Simulation summary

DFT-r2SCAN gives Co$_{7}$Ni (Fm$\bar{3}$m) a μ_0M_s of 1.86 T and a DOS spin polarization at E$_{F}$ of -68 %.
DFT-HSE06 gives a Nb-on-Lu antisite in fergusonite lutetium orthoniobate a charge-state transition level (+2/+1) referenced to the VBM of 3.08 eV, a charge-state transition level (+2/+1) under the CBM of 2.15 eV, a charge-state transition level (+1/0) referenced to the VBM of 4.15 eV, a charge-state transition level (+1/0) under the CBM of 1.08 eV, a charge-state transition level (0/−1) referenced to the VBM of 4.99 eV and a charge-state transition level (0/−1) under the CBM of 0.24 eV.
DFT-HSE06 predicts that WPtCu (P$\bar{6}$m2) has a K$_{0}$ of 275 GPa.
r2SCAN+rVV10 gives NpF5 (C2/c) an on-site magnetic moment m_Np of 1.73 Bohr magnetons.
DFT-r2SCAN gives YNi2Cu3 (P6/mmm) a ρλ along the worst axis of 18.1 ×10⁻¹⁶ Ω m².
DFT-r2SCAN gives NbFe$_{2}$B$_{2}$ (I4/mmm) a plasma energy ħω_p of 3.29 eV, a Fermi-surface rms average of v$_{F}$ of 3.25 ×10⁵ m/s, a resistivity–mean free path product (ρλ) of 16.0 ×10⁻¹⁶ Ω m², a lowest plasma frequency ω$_{p}$ of 3.00 eV, a plasma frequency along the direction where it is highest of 3.43 eV and a ρλ product along the best axis of 14.1 ×10⁻¹⁶ Ω m².
PET-MAD-S 1.6 (machine-learned potential) gives FrCsAt$_{2}$ (P4/mmm) a softest optical mode frequency at q = 0 (negative if unstable) of 26.06 cm^-1.
DFT-r2SCAN predicts that Na$_{4}$PaO$_{5}$ (I4/m) has a L* value of 44, an a* of -1, a CIELAB b* of 3 and a C* of 3.
r2SCAN+rVV10 predicts that 57.3SiO$_{2}$·20.8CaO·17.7ZrO$_{2}$·4.2B$_{2}$O$_{3}$ glass (remark: a learned potential made the glass; this method failed its lab check; its conductivities tend to be low) has an Allen–Feldman thermal conductivity κ$_{AF}$ at T = 600 K of 0.867 W/(m K).
DFT-r2SCAN predicts that the (51-1) surface of IrIn (C2/m) has a workfunction of 4.68 eV.
EAM (force field) predicts that Ta$_{4}$Zr (I4/m) has a G$_{Hill}$ of 63.75 GPa, a Hill-averaged Young's modulus of 171.1 GPa, a single-crystal elastic constant C11 of 261.6 GPa, a single-crystal elastic constant C12 of 128.6 GPa, a single-crystal elastic constant C13 of 148.7 GPa and a single-crystal elastic constant C33 of 245.3 GPa.
DFT-HSE06 gives Li$_{3}$Sc$_{3}$SiS$_{8}$ (R$\bar{3}$m) a calculated smallest valence-to-conduction band separation at the same k-point of 1.61 eV and a calculated band gap including spin-orbit coupling of 1.58 eV.
OFR2 gives Mg$_{2}$Sc$_{2}$Ag$_{3}$ (R$\bar{3}$m) (remark: doubtful: it includes the strain energy of another functional's geometry) an E$_{f}$ of -0.16 eV per atom.
r2SCAN+rVV10 gives Ba$_{3}$Al$_{2}$S$_{6}$ (C2/c) (at 300 K) a cutoff frequency for 50% of the phonon heat transport of 32 cm^-1 and a cutoff frequency for 90% of the phonon heat transport of 98 cm^-1.
DFT-r2SCAN predicts that the (10$\bar{1}$0) facet of hexagonal Mn$_{3}$Sn (MnSn termination above 2 Mn) has an average surface energy of 1.04 J/m^2 and a tensile surface stress averaged over both faces and all in-plane directions of 0.7 N/m.
DFT-r2SCAN gives ZrTa$_{4}$Mn$_{5}$ (P4/mmm) a V$_{zz}$ at the Zr nucleus of -3.78 ×10²¹ V/m², a quadrupole asymmetry parameter for zirconium of 0.00, an absolute value of the nuclear quadrupole coupling constant of zirconium of 16.1 MHz and a max. NQR freq. (Zr) of 4.83 MHz.